Simulation summary

At the DFT (r2SCAN) level, orthorhombic Gd4GeO8 (Pnma, #62) shows a vibrational free energy (50 K) of 60 meV/atom, a vibrational free energy (100 K) of 58 meV/atom, a vibrational free energy (200 K) of 46 meV/atom, a vibrational free energy (298 K) of 27 meV/atom, a vibrational free energy (600 K) of -69 meV/atom and a vibrational free energy (1000 K) of -252 meV/atom.
According to r2SCAN+U, Ba3MnSb2O9 (P-3m1) has a vibrational free energy (50 K) of 54 meV/atom, a vibrational free energy (100 K) of 51 meV/atom, a vibrational free energy (200 K) of 39 meV/atom, a vibrational free energy (298 K) of 19 meV/atom, a vibrational free energy (600 K) of -83 meV/atom and a vibrational free energy (1000 K) of -276 meV/atom.
According to r2SCAN+rVV10, monoclinic GeO4Pt (C2/m, #12) has a vibrational free energy (50 K) of 80 meV/atom, a vibrational free energy (100 K) of 79 meV/atom, a vibrational free energy (200 K) of 72 meV/atom, a vibrational free energy (298 K) of 60 meV/atom, a vibrational free energy (600 K) of -11 meV/atom and a vibrational free energy (1000 K) of -159 meV/atom.
At the r2SCAN+U level, hexagonal CFKMnO3 (P-6c2, #188) shows a vibrational free energy (50 K) of 80 meV/atom, a vibrational free energy (100 K) of 78 meV/atom, a vibrational free energy (200 K) of 65 meV/atom, a vibrational free energy (298 K) of 44 meV/atom, a vibrational free energy (600 K) of -53 meV/atom and a vibrational free energy (1000 K) of -234 meV/atom.
At the r2SCAN+rVV10 level, rhombohedral AsCaSeY (R3m, #160) shows a vibrational free energy (50 K) of 28 meV/atom, a vibrational free energy (100 K) of 25 meV/atom, a vibrational free energy (200 K) of 5 meV/atom, a vibrational free energy (298 K) of -25 meV/atom, a vibrational free energy (600 K) of -162 meV/atom and a vibrational free energy (1000 K) of -403 meV/atom.
According to DFT (r2SCAN), cubic HfN8Ti7 (Fm-3m, #225) has a vibrational free energy (50 K) of 71 meV/atom, a vibrational free energy (100 K) of 70 meV/atom, a vibrational free energy (200 K) of 63 meV/atom, a vibrational free energy (298 K) of 50 meV/atom, a vibrational free energy (600 K) of -26 meV/atom and a vibrational free energy (1000 K) of -183 meV/atom.
At the DFT (r2SCAN) level, tetragonal Ag6GeO8Se (I4_1/amd, #141) shows a vibrational free energy (50 K) of 52 meV/atom, a vibrational free energy (100 K) of 48 meV/atom, a vibrational free energy (200 K) of 31 meV/atom, a vibrational free energy (298 K) of 4 meV/atom, a vibrational free energy (600 K) of -115 meV/atom and a vibrational free energy (1000 K) of -329 meV/atom.
According to r2SCAN+rVV10, hexagonal O9Sb2Si3 (P6_3/m, #176) has a vibrational free energy (50 K) of 87 meV/atom, a vibrational free energy (100 K) of 86 meV/atom, a vibrational free energy (200 K) of 77 meV/atom, a vibrational free energy (298 K) of 62 meV/atom, a vibrational free energy (600 K) of -16 meV/atom and a vibrational free energy (1000 K) of -171 meV/atom.
According to DFT (r2SCAN), orthorhombic MgPtSr (Pnma, #62) has a vibrational free energy (50 K) of 23 meV/atom, a vibrational free energy (100 K) of 18 meV/atom, a vibrational free energy (200 K) of -8 meV/atom, a vibrational free energy (298 K) of -44 meV/atom, a vibrational free energy (600 K) of -200 meV/atom and a vibrational free energy (1000 K) of -466 meV/atom.
At the DFT (r2SCAN) level, orthorhombic CuDyPbSe3 (Pnma, #62) shows a vibrational free energy (50 K) of 19 meV/atom, a vibrational free energy (100 K) of 11 meV/atom, a vibrational free energy (200 K) of -18 meV/atom, a vibrational free energy (298 K) of -59 meV/atom, a vibrational free energy (600 K) of -228 meV/atom and a vibrational free energy (1000 K) of -513 meV/atom.
At the r2SCAN+rVV10 level, triclinic O2Te (P-1, #2) shows a vibrational free energy (50 K) of 60 meV/atom, a vibrational free energy (100 K) of 58 meV/atom, a vibrational free energy (200 K) of 46 meV/atom, a vibrational free energy (298 K) of 26 meV/atom, a vibrational free energy (600 K) of -73 meV/atom and a vibrational free energy (1000 K) of -259 meV/atom.
At the DFT (r2SCAN) level, Pb2Hg4O(NO3)6 (Fd-3m) shows a vibrational free energy (50 K) of 86 meV/atom, a vibrational free energy (100 K) of 82 meV/atom, a vibrational free energy (200 K) of 64 meV/atom, a vibrational free energy (298 K) of 39 meV/atom, a vibrational free energy (600 K) of -70 meV/atom and a vibrational free energy (1000 K) of -265 meV/atom.